{"formula": "rhombohedral CuGaIrSr", "sg": "R3m", "xc": "r2SCAN", "ε″ (interband, 0.5 eV)": 69, "ε″ (interband, 0.75 eV)": 16, "ε″ (interband, 1 eV)": 8.0, "ε″ (interband, 1.25 eV)": 21, "ε″ (interband, 1.5 eV)": 24, "ε″ (interband, 2 eV)": 10}
{"formula": "tetragonal PtS", "case": "-1.5% uniaxial strain along [100]", "xc": "rev-vdW-DF2", "strain energy [meV per atom]": 1.919, "σ (uniaxial, tension positive) [GPa]": -2.207}
{"formula": "HfZrZn4", "sg": "Immm", "case": "(100) surface, 6.4 Å film", "xc": "r2SCAN", "electron work function [eV]": 4.47}
{"formula": "tetragonal CuPt3Sb4Sr2", "sg": "P-4m2", "xc": "r2SCAN", "R(450 nm) [%]": 38, "R(550 nm) [%]": 38, "R(633 nm) [%]": 47, "R(650 nm) [%]": 50}
{"formula": "Sr4SSe3", "sg": "P4/mmm", "xc": "PBEsol", "min. optical phonon freq. at Γ (imag. as negative) [1/cm]": 50.18, "orientationally averaged electronic relative permittivity εr,∞": 5.282, "orientation-averaged linear thermal expansion coefficient αL(300 K) [ppm/K]": 14.46, "in-plane (⊥ c) coefficient of linear thermal expansion at room temperature [ppm/K]": 15.09, "c-axis coefficient of thermal expansion (CTE) at room temperature [ppm/K]": 13.18, "Grüneisen constant γ at room temperature": 1.477}
{"formula": "trigonal FeO6RhSb", "sg": "P-31c", "xc": "r²SCAN+U", "mean Bader atomic volume of iron [Å^3]": 8.0, "mean Bader atomic volume of rhodium [Å^3]": 10.7, "mean Bader atomic volume of antimony [Å^3]": 9.0, "mean Bader atomic volume of oxygen [Å^3]": 11.7}
{"formula": "AgGa3As2Se2", "sg": "P-4m2", "xc": "r2SCAN", "incompressibility [GPa]": 64}
{"formula": "monoclinic HfO2", "sg": "C2/m", "xc": "r²SCAN shifted to the HSE06 gap", "direct absorption edge (α = 1 μm⁻¹) [eV]": 6.60, "calculated blueshift of the absorption onset from the bandgap [eV]": 0.41, "direct absorption edge (α = 10 μm⁻¹) [eV]": 6.88, "optical absorption coefficient for vertical transitions at a wavelength of 589 nm [per μm]": 0.00, "ideal solar cell efficiency for a 0.5 μm thick absorber with direct absorption only [%]": 0.0}
{"formula": "Ca3Cd3PdO8", "sg": "R-3m", "xc": "r2SCAN", "energy spacing of the two uppermost valence bands [eV]": 0.00}
{"formula": "Ti3Fe2Ga", "sg": "P4/mmm", "xc": "r2SCAN", "remark": "metallic, and in good metals electrons carry most of the heat", "B/G": 1.70, "longitudinal sound velocity [km/s]": 6.00, "transverse acoustic velocity [km/s]": 3.45, "mean sound velocity vm [km/s]": 3.83, "θ_Debye [K]": 471, "κ_min [W/(m·K)]": 1.2}
{"formula": "tapiolite-(Mn) (MnO6Ta2)", "case": "at 600 K", "xc": "r²SCAN+U", "Λ_median of heat-carrying phonons [nm]": 8.1, "median heat-carrier speed [km/s]": 2.8, "median lifetime of heat-carrying phonons [ps]": 2.7}
{"formula": "triclinic BeCu2F8Mg", "sg": "P-1", "xc": "r2SCAN", "maximum zone-centre phonon frequency ω_max of the modelled cell [1/cm]": 656.3, "maximum spin magnetic moment on a single atom [μB]": 0.809}
{"formula": "FePd4", "sg": "I4/m", "xc": "r2SCAN", "mean atomic volume [Å^3/atom]": 14.5}
{"formula": "orthorhombic GeNbS3", "sg": "Pnma", "xc": "r²SCAN+rVV10", "mean atomic volume [Å^3/atom]": 22.2}
{"formula": "orthorhombic Al3Fe4Ga", "sg": "Pmmm", "xc": "r2SCAN", "ρ [g/cm³]": 6.08, "energy relative to the most stable decomposition products [meV per atom]": -6, "atomization energy per atom [eV/atom]": 4.26, "DOS(EF) [per eV per atom]": 0.22}
{"formula": "gamma-FeLiO2", "xc": "r²SCAN+U", "vibrational Helmholtz free energy at 50 K [meV per atom]": 67, "vibrational Helmholtz free energy at 100 K [meV per atom]": 66, "vibrational Helmholtz free energy at 200 K [meV per atom]": 60, "vibrational Helmholtz free energy at 298 K [meV per atom]": 46, "vibrational Helmholtz free energy at 600 K [meV per atom]": -32, "vibrational Helmholtz free energy at 1000 K [meV per atom]": -190}